Simulation summary

When Ag2Mg3Y2 [C2/m, no. 12] is calculated with r²SCAN, the small-sphere absorption in water over the 400–700 nm range is 28 μm²/μm³ and the small-sphere absorption in water over the 700–1350 nm range is 5.0 μm²/μm³.